AMSET (on r²SCAN's bands) run on chalcopyrite ZnSiAs2 [I-42d] finished: electron drift mobility in the PV cell = 517.4 cm2/V·s, hole mobility in the cell = 524.6 cm2/V·s